When Ca2ZrTiN4 [P2/m] is calculated with r²SCAN, the nearest-neighbour bond length d(Ti–N) is 2.15 Å, the nearest-neighbour bond length d(Zr–N) is 2.22 Å and the nearest-neighbour bond length d(Ca–N) is 2.42 Å. When BaCe2CuS5 [I4/mcm] is calculated with r²SCAN, the nearest-neighbour bond length d(Cu–S) is 2.28 Å, the nearest-neighbour bond length d(Ce–S) is 2.75 Å and the nearest-neighbour bond length d(Ba–S) is 3.35 Å. When UCuAs2 [P4/nmm] is calculated with r²SCAN, the nearest-neighbour bond length d(Cu–As) is 2.51 Å, the distance between nearest arsenic atoms is 2.80 Å and the nearest-neighbour bond length d(U–As) is 2.99 Å. When Y7Al [Fm-3m] is calculated with r²SCAN, the nearest-neighbour bond length d(Y–Al) is 3.52 Å and the distance between nearest yttrium atoms is 3.52 Å.